Computed values

compound & symmetry & case & theory & remark & result \\
\hline
LiCl(001) covered by Al(001) & - & - & r2SCAN+rVV10 with HSE06 band edges & - & electron injection barrier 4.11 eV \\
Bi2Sr5Te2S6 & P-3m1, no. 164 & - & HSE06+SOC & - & Sa (undoped, 300 K) -555 μV K⁻¹; Sa (undoped, 600 K) -332 μV K⁻¹; Sa (undoped, 900 K) -244 μV K⁻¹ \\
AlCdAsSe & R3m, no. 160 & - & r2SCAN+SOC & - & ratio of a-axis electrical conductivity to relaxation time at 900 K without doping 0.00024 ×10¹⁸ per Ω m s; undoped electrical conductivity over relaxation time along the c axis at 900 K 0.00026 ×10¹⁸ per Ω m s \\
Ba7ZrB6O18 & R-3, no. 148 & holmium replacing barium, 3a position (0, 0, 0), optimal growth conditions for forming this defect & r2SCAN with HSE06 band edges & further charges may be stable & charge-state +1 formation energy (EF at the VB maximum) -3.74 eV \\
Al4P6S18 & C2, no. 5 & bromine replacing sulfur, Wyckoff 4c, x = 0.08, y = 0.02, z = 0.76, in the chemical potential limit that most favors the defect & r2SCAN+rVV10 with HSE06 band edges & - & midgap formation energy 1.43 eV \\
PtRhZr6 & I4/mmm, no. 139 & - & r²SCAN & - & closest Zr–Pt contact distance 2.86 Å; closest Zr–Rh contact distance 2.86 Å; dNN(Zr–Zr) 3.12 Å \\
Zn3LuP3 & P63/mmc, no. 194 & - & HSE06 & - & volume 19.3 A^3/atom \\
Mo2WTa & P4/mmm, no. 123 & - & r²SCAN & - & DOS at EF 0.43 per eV per atom \\
Au3K2RbP2 & R-3m, no. 166 & - & r2SCAN+rVV10 & - & convex hull distance ΔE_hull 0.0 meV per atom; atomisation energy per atom 3.21 eV per atom; theoretical density 6.42 g/cm3; formation enthalpy with spin-orbit coupling -0.554 eV per atom \\
ZrSrN2 & R-3m, no. 166 & - & derived from AMSET without the carriers' screening of phonons (r2SCAN's bands fitted to HSE06's, with spin-orbit coupling), and from the phonons' Boltzmann equation (r2SCAN) & - & peak p-type ZT at 600 K with the lattice thermal conductivity scaled from 300 K 0.171 \\
ZnV3O8 & Cm & - & r2SCAN+U & - & mh* (∥ b) 2.3 m₀; hole mass along the a-axis 10 m₀ \\
RuCo3Sc2 & R-3m, no. 166 & - & r2SCAN+SOC & - & magnetocrystalline anisotropy constant -1.28 MJ/m³; magnetocrystalline energy -0.17 meV per magnetic atom; spin magnetisation 0.60 T \\